{"formula": "Ca₄RhCu₃", "sg": "Pmm2, orthorhombic", "xc": "r²SCAN", "resistivity–mean free path product along the worst axis [×10⁻¹⁶ Ω m²]": 31.6}
{"formula": "Sc4Zr2Sn3N3", "sg": "C2/c", "xc": "r²SCAN", "resistivity–mean free path product along the worst axis [×10⁻¹⁶ Ω m²]": 38.2}
{"formula": "LaY₂PdPt₂Sn₃", "sg": "Amm2, orthorhombic", "xc": "r²SCAN", "resistivity–mean free path product along the worst axis [×10⁻¹⁶ Ω m²]": 45.0}
{"formula": "MnCu₇Zn₄", "sg": "P1̄, triclinic", "xc": "r²SCAN", "resistivity–mean free path product along the worst axis [×10⁻¹⁶ Ω m²]": 18.3}
{"formula": "Sc₈As₃Te₄Se", "sg": "R3̄m, rhombohedral", "xc": "r²SCAN", "resistivity–mean free path product along the worst axis [×10⁻¹⁶ Ω m²]": 44.0}
{"formula": "Sc₄NiGa", "sg": "P2₁/m, monoclinic", "xc": "r²SCAN", "resistivity–mean free path product along the worst axis [×10⁻¹⁶ Ω m²]": 33.7}
{"formula": "Sr₃Ag₅In₆", "sg": "Pmmn, orthorhombic", "xc": "r²SCAN", "resistivity–mean free path product along the worst axis [×10⁻¹⁶ Ω m²]": 40.2}
{"formula": "La₂MgNi₂Al₃", "sg": "Cm, monoclinic", "xc": "r²SCAN", "resistivity–mean free path product along the worst axis [×10⁻¹⁶ Ω m²]": 25.1}
{"formula": "Ba₃Mg₇Al₂", "sg": "R3̄m, rhombohedral", "xc": "r²SCAN", "resistivity–mean free path product along the worst axis [×10⁻¹⁶ Ω m²]": 26.8}
{"formula": "NaBaRh₄P₄", "sg": "Cmmm, orthorhombic", "xc": "r²SCAN", "resistivity–mean free path product along the worst axis [×10⁻¹⁶ Ω m²]": 31.8}
{"formula": "Zr₄RuPd", "sg": "Cmmm, orthorhombic", "xc": "r²SCAN", "resistivity–mean free path product along the worst axis [×10⁻¹⁶ Ω m²]": 19.5}
{"formula": "CaCu₉Sn₂", "sg": "P4/mbm, tetragonal", "xc": "r²SCAN", "resistivity–mean free path product along the worst axis [×10⁻¹⁶ Ω m²]": 23.6}
{"formula": "Ta6VMo", "sg": "I4/mmm", "xc": "r²SCAN", "resistivity–mean free path product along the worst axis [×10⁻¹⁶ Ω m²]": 9.89}
{"formula": "Au₂Zn₈In", "sg": "C2/m, monoclinic", "xc": "r²SCAN", "resistivity–mean free path product along the worst axis [×10⁻¹⁶ Ω m²]": 17.9}
{"formula": "Ba₆MgGa", "sg": "I4/mmm, tetragonal", "xc": "r²SCAN", "resistivity–mean free path product along the worst axis [×10⁻¹⁶ Ω m²]": 310}
{"formula": "Y₄Pt₃Zn", "sg": "Pmm2, orthorhombic", "xc": "r²SCAN", "resistivity–mean free path product along the worst axis [×10⁻¹⁶ Ω m²]": 44.6}
{"formula": "Mg₂RhIn₃", "sg": "P6₃/mmc, hexagonal", "xc": "r²SCAN", "resistivity–mean free path product along the worst axis [×10⁻¹⁶ Ω m²]": 16.1}
{"formula": "PaFeAsN", "sg": "P4/nmm, tetragonal", "xc": "r²SCAN", "resistivity–mean free path product along the worst axis [×10⁻¹⁶ Ω m²]": 120, "spin polarization of the current [%]": -29}
{"formula": "NbVNi", "sg": "Amm2, orthorhombic", "xc": "r²SCAN", "resistivity–mean free path product along the worst axis [×10⁻¹⁶ Ω m²]": 24.9}
{"formula": "Li₃TiPt₄", "sg": "I4/mmm, tetragonal", "xc": "r²SCAN", "resistivity–mean free path product along the worst axis [×10⁻¹⁶ Ω m²]": 15.5}
{"formula": "ZrTiCu", "sg": "I4mm, tetragonal", "xc": "r²SCAN", "resistivity–mean free path product along the worst axis [×10⁻¹⁶ Ω m²]": 26.9}
{"formula": "Y₂Ru₃Si₅", "sg": "Ibam, orthorhombic", "xc": "r²SCAN", "resistivity–mean free path product along the worst axis [×10⁻¹⁶ Ω m²]": 126}
{"formula": "YMn₄S₈", "sg": "R3̄m, rhombohedral", "xc": "r²SCAN", "resistivity–mean free path product along the worst axis [×10⁻¹⁶ Ω m²]": 51.5, "spin polarization of the current [%]": 90}
{"formula": "ZrNbIn₂", "sg": "P4/mmm, tetragonal", "xc": "r²SCAN", "resistivity–mean free path product along the worst axis [×10⁻¹⁶ Ω m²]": 16.0}
{"formula": "Ag₄InGa₂", "sg": "Cmmm, orthorhombic", "xc": "r²SCAN", "resistivity–mean free path product along the worst axis [×10⁻¹⁶ Ω m²]": 12.8}
{"formula": "Fe₂Ni₅", "sg": "C2/c, monoclinic", "xc": "r²SCAN", "resistivity–mean free path product along the worst axis [×10⁻¹⁶ Ω m²]": 12.2, "spin polarization of the current [%]": 91}
{"formula": "Y2Co3Ru", "sg": "R-3m", "xc": "r²SCAN", "resistivity–mean free path product along the worst axis [×10⁻¹⁶ Ω m²]": 20.2, "spin polarization of the current [%]": 9}
{"formula": "PdTi₂S₄", "sg": "C2/m, monoclinic", "xc": "r²SCAN", "resistivity–mean free path product along the worst axis [×10⁻¹⁶ Ω m²]": 72.4}
{"formula": "Sc₆CO₃N₂", "sg": "C2/m, monoclinic", "xc": "r²SCAN", "resistivity–mean free path product along the worst axis [×10⁻¹⁶ Ω m²]": 16.4}
{"formula": "LaNbIr₂Al", "sg": "I4̄m2, tetragonal", "xc": "r²SCAN", "resistivity–mean free path product along the worst axis [×10⁻¹⁶ Ω m²]": 15.9}
{"formula": "Ca₆Rh₂Sn", "sg": "Immm, orthorhombic", "xc": "r²SCAN", "resistivity–mean free path product along the worst axis [×10⁻¹⁶ Ω m²]": 101, "spin polarization of the current [%]": 15}
{"formula": "ScMg₅", "sg": "P4/mmm, tetragonal", "xc": "r²SCAN", "resistivity–mean free path product along the worst axis [×10⁻¹⁶ Ω m²]": 16.1, "spin polarization of the current [%]": -7}